Computed values

MACE-MPA-0 (machine-learned potential) gives SbAs (antimony arsenide) (P2_1/m, monoclinic) (remark: doubtful: it relaxed to a cell whose proportions differ from the given one's by over 8%) a unit-cell volume (Z = 2) of 112.7 Å³.

r2SCAN+rVV10 gives KB5C (Pnma, orthorhombic) a unit-cell volume of 278.6 Å³ and a number of atoms in the cell of 28.